formula	symmetry	functional	remark	result
Ti3O(PO4)3	P21/m	r2SCAN+U	-	formation enthalpy -2.86 eV atom⁻¹
BaSiF	R-3m	r²SCAN	-	ab-plane hole mass 2.3 m0; hole effective mass along the c axis 1.3 m0
Ti3P2S8	P-3m1	r2SCAN+rVV10	-	P–S nearest-neighbor distance 2.14 angstrom; Ti–S nearest-neighbor distance 2.41 angstrom
Ba3Nb2Mo2O12	I41/amd	r²SCAN	-	density 6.25 g/cm^3; cohesive energy Ec 6.23 eV atom⁻¹
P63/mcm Sc5Ge3(10-11)/P21/m MoTe2(001) interface	-	r2SCAN+rVV10	-	work of interfacial separation 1.15 J m-2; shortest distance across the interface 2.76 angstrom; contact potential difference (CPD) -1.42 eV
Ca2Cu2Ag	C2/c	r²SCAN	-	interband part of Im ε(ω) at a photon energy of 0.5 eV 109; interband part of Im ε(ω) at a photon energy of 0.75 eV 54; interband part of Im ε(ω) at a photon energy of 1 eV 32; interband part of Im ε(ω) at a photon energy of 1.25 eV 19; interband part of Im ε(ω) at a photon energy of 1.5 eV 12; interband part of Im ε(ω) at a photon energy of 2 eV 8.8
LiSr3As2H	Pnma	r²SCAN	-	electron band mass 0.99 m0
Ca5Pd2Ge	I4/mcm	r²SCAN	metallic, and in good metals electrons carry most of the heat	Pugh's ductility index (B/G) 2.08; longitudinal speed of sound 4.23 km s⁻¹; shear sound velocity 2.29 km s⁻¹; mean sound velocity vm 2.55 km s⁻¹; T_Debye 255 K; minimum lattice thermal conductivity 0.55 W/mK